SevenNet-0 (machine-learned potential) predicts that FeNi6Al (space group P4/mmm) has a unit cell volume (8 atoms) of 88.77 Å³.

r2SCAN gives strontium zirconate (space group No. 167) a unit cell volume (hexagonal axes) of 419.7 Å³ and a number of formula units Z of 6.